Computed values

Within r2SCAN+rVV10, C13H14N4S [Pc, No. 7] is found to have a m_e* of 17.00 m_e.

K2TlPaS4 [P2/m, No. 10] was studied in r2SCAN+rVV10, where its m_e* equals 9.90 m_e.

NiMn(PO4)2 [R3] was studied in r2SCAN+U, where its m_e* equals 3.50 m_e.

Experiment gives unstrained ZnS (hexagonal (C6v)) an electron mass of 0.28 m_e (single crystal). Within HSE06 hybrid DFT, 15R-ZnS [R3m] (-1.5% uniaxial strain along [0001]) is found to have a m_e* of 0.20 m_e.

Within SCAN, CdIn2GeO6 [R-3, No. 148] is found to have a m_e* of 0.19 m_e.

Rb3LiTc2O8 [P-3m1, No. 164] was studied in r2SCAN meta-GGA, where its m_e* equals 24.00 m_e.

Within HISS, scandium niobate [C2/m, No. 12] is found to have a m_e* of 0.98 m_e.

InGaUBr6 [P-31c] was studied in r2SCAN+U, where its m_e* equals 23.00 m_e.

Within r2SCAN meta-GGA, AgGaMo2O8 [P-3m1] is found to have a m_e* of 2.80 m_e.

AlInSi2O7 [C2, No. 5] was studied in DFT (PBEsol), where its m_e* equals 0.43 m_e.

Within r2SCAN meta-GGA, Cs6OS2 [P-3m1, No. 164] is found to have a m_e* of 0.44 m_e.

MgZn5S6 [C222, No. 21] (uniaxial [001] strain of -1%) was studied in AM05, where its m_e* equals 0.18 m_e.

Within r2SCAN+rVV10, ErMo(CN)8·4H2O [P4/nmm, No. 129] is found to have a m_e* of 26.00 m_e.

ZnMnTe2 [R3m, No. 160] was studied in r2SCAN+rVV10, where its m_e* equals 0.63 m_e.

NaMgUCl6 [P-31c, No. 163] was studied in r2SCAN+U, where its m_e* equals 11.00 m_e.

Pb3Zn5S6Te2 [P3m1, No. 156] (lattice fixed to that of Cd3Zn5S6Te2) was studied in HSE06 hybrid DFT, where its m_e* equals 0.61 m_e.

Within BLYP, LiScPb2O6 [R3] is found to have a m_e* of 0.43 m_e.

Cu2CdO3 [Pmmn] was studied in r2SCAN meta-GGA, where its m_e* equals 2.50 m_e.

C6H4F4Cl2N2 [P-1] was studied in rVV10 (remark: doubtful), where its m_e* equals 4.39 m_e.

Within r2SCAN meta-GGA, KCuHfF7 [Cmcm] is found to have a m_e* of 10.00 m_e.

KCeBr4 [C2/m, No. 12] was studied in r2SCAN+rVV10, where its m_e* equals 22.00 m_e.

K3La3ZrO8 [R-3m, No. 166] was studied in r2SCAN meta-GGA, where its m_e* equals 0.91 m_e.

K2TlCdF5 [Immm, No. 71] was studied in r2SCAN meta-GGA, where its m_e* equals 1.00 m_e.

Within DFT (PBEsol), Cs2LiIrO6 [Fm-3m, No. 225] is found to have a m_e* of 0.84 m_e.